Calculated properties

| compound | space group | case | theory | result | measured |
|---|---|---|---|---|---|
| SnSi3O8 | P2/m | - | rev-vdW-DF2 | calculated minimum direct band gap 3.033 eV | - |
| Ba2MgCl6 | P-62m | - | r2SCAN+rVV10 | min. optical phonon freq. (Γ point) 54 cm⁻¹; highest phonon frequency at Γ with the non-analytical term correction 261 cm⁻¹; average polar-mode frequency ⟨ω⟩ 72 cm⁻¹ | - |
| PtS | P4_2/mmc | - | HSEsol | calculated minimum direct band gap 1.747 eV | optical gap = 0.8 eV (tetragonal, B17, polycrystal) |
| Ca2MnGe2 | Cmcm | double counting: fixed, kelvin: 600 | PBEsol+DMFT at 600 K with a fixed double counting | magnetic-ion character at the poorer band edge in DMFT, set to 0 if gapless or if a wide band determines the gap 0.0 % | - |
| TlICl | I4/mmm | - | r2SCAN+rVV10 | total (electronic + ionic) dielectric constant 14.9 | - |
| MgFe3As2 | P4mm | - | r2SCAN meta-GGA | site magnetic moment (max.) 3.10 Bohr magnetons; magnetisation μ0M 0.00 T; absolute spin polarisation at the Fermi level 0.0 %; magnetic energy difference ΔE = E_other − EFM (lowest-energy other order) -11 meV per magnetic atom | - |
| β-NaN3 | - | - | HSE06, of the electrons alone, at long wavelengths | birefringence Δn 0.404; index of refraction 1.493 | size of the birefringence = 0.36 (at 589 nm), refractive index = 1.38 (in the basal plane) |
| Zr2B | P-3m1 | wavelength: 633, thickness: 10 | PBEsol, from the optical spectrum | conduction-electron plasma energy 4.16 eV | - |
| K2NaAlAs2 | Ibam | - | r2SCAN+rVV10 | atomic volume 26.6 Å³/atom | - |
| Pb | Fm-3m | at 4 GPa | DFT (PBEsol) | average DOS within approximately ±0.2 eV of the Fermi level 0.466 states/eV per atom; Fermi velocity averaged over the Fermi surface 15.04 10⁵ m/s; GH 15.61 GPa; Hill Young's modulus EH 43.39 GPa; elastic tensor component C11 74.84 GPa; elastic tensor component C12 60.91 GPa | Pb (Fm-3m) at ambient pressure: shear modulus = 5.59 GPa (cast), C12 = 40.3 GPa (single crystal, 298 K); Pb (cubic, Fm-3m) at ambient pressure: C11 = 50 GPa (single crystal, 298 K, adiabatic); Pb (fcc, Fm-3m) at ambient pressure: Young's modulus = 16 GPa (298 K) |
| VAlN2 | P-4m2 | - | optB88-vdW | magnetization M 0.45 μ_B/atom | - |
| NaAuF2 | P6_222 | - | HSE06 hybrid DFT | formation energy from the elements -1.68 eV/atom | - |